Computed values

With OFR2, we obtain for Al10Co4TiTa [C2/m, monoclinic] a calculated band-gap energy of 0.00 eV.
With GLLB-SC, we obtain for Sr3BaO4 [Pm-3m, cubic] a calculated band-gap energy of 5.47 eV.
With DFT-HSE06, we obtain for WVC [P31m, trigonal] (in the unit cell of TiWC) a calculated band-gap energy of 0.00 eV.
Calculations on Al2CuAgS4 [I-42m, tetragonal] with DFT-PBEsol yield a calculated band-gap energy of 1.30 eV.
With DFT-HSE06, we obtain for Ni2Sc2Ge3 [Cmcm, orthorhombic] ((001) biaxial strain, ε = -1%) a calculated band-gap energy of 0.00 eV.
With DFT-PBEsol, we obtain for Cs4CrSe4 [I-42m] (on the lattice of Cs4CrTe4) a calculated band-gap energy of 0.56 eV.
Calculations on PtRh4Ca2B4 [Fmmm, orthorhombic] with DFT-r2SCAN yield a calculated band-gap energy of 0.00 eV.
With DFT-HSE06, we obtain for a random alloy of Sr2Mo0.25Fe0.75O4 [Immm] a calculated band-gap energy of 0.62 eV.
With DFT-HSE06, we obtain for barium bromapatite (Ba5P3O12Br) a calculated band-gap energy of 6.72 eV.
With DFT-HSE06, we obtain for B20 FeSi ((001) biaxial strain, ε = +2%) a calculated band-gap energy of 1.41 eV. As measured, unstrained FeSi (B20 (ε), P213) has a band gap of 0.05 eV.
With optB88-vdW, we obtain for AgPS [Pnma] (remark: doubtful: the gap is so narrow that the bands may be crossed or inverted) a calculated band-gap energy of 0.10 eV.
With DFT-r2SCAN, we obtain for CaNiGe2 [Cmcm] a calculated band-gap energy of 0.00 eV.
Calculations on ceria (CeO2) ((110) biaxial strain, ε = -3%) with revTPSS yield a calculated band-gap energy of 2.00 eV. When unstrained CeO2 (cubic, Fm-3m) is measured, the band gap is 3.2 eV.
Calculations on SnCa3Se4 [R-3m, rhombohedral] with r2SCAN+rVV10 yield a calculated band-gap energy of 1.81 eV.
Calculations on GaAuTi [Cmcm, orthorhombic] with DFT-HSE06 yield a calculated band-gap energy of 0.00 eV.
Calculations on Ba3SrTi4O12 [I4mm] with GW (G0W0 from r2SCAN) yield a calculated band-gap energy of 3.56 eV.
Calculations on dolerophanite (Cu2O5S) with HSE06+D3 yield a calculated band-gap energy of 3.53 eV.
With DFT-PBEsol, we obtain for SrScIn [P4/nmm] a calculated band-gap energy of 0.00 eV.
Calculations on Pb3TiO6 [Cc] with r2SCAN+rVV10 yield a calculated band-gap energy of 1.67 eV.
With DFT-HSE06, we obtain for CdPt3O6 [Cmmm] a calculated band-gap energy of 1.21 eV.
With DFT-HSE06, we obtain for MgGa2H2F6 [C2/m] a calculated band-gap energy of 6.69 eV.
Calculations on Cs3SbS4·H2O [P21/c, monoclinic] with DFT-HSE06 yield a calculated band-gap energy of 3.45 eV.
Calculations on UAgLi2Br8 [P-1, triclinic] with r2SCAN+U yield a calculated band-gap energy of 0.81 eV.
Calculations on HfPdGe [P-62m] with DFT-HSE06 yield a calculated band-gap energy of 0.00 eV.